Task: estimate the r²SCAN result for cubic ordered Cd$_{0.75}$Hg$_{0.25}$Se (space group Pm$\bar{3}$m).
Answer: density 7.654 g/cm³, mean distance to the nearest neighbour 2.850 Å, lattice constant a 5.700 Å, mean distance from Cd to its 6 nearest neighbours 2.850 Å and mean distance from Hg to its 6 nearest neighbours 2.850 Å

Q: What does HSE give for orthorhombic ordered Ti$_{3}$Te$_{0.5}$S$_{0.5}$ (space group Amm2) (Amm2 ordered phase, 0% dissimilar pairs)?
A: The density of states within about 0.4 eV of the Fermi level is 0.545 states/eV per atom.